Calculated properties

With HSE06, we obtain for Si on C's site next to Sn on C's site in C (Fd-3m) a metastable transition level above valence band (0/-1) of 4.85 eV and a metastable transition level below conduction band (0/-1) of 0.45 eV.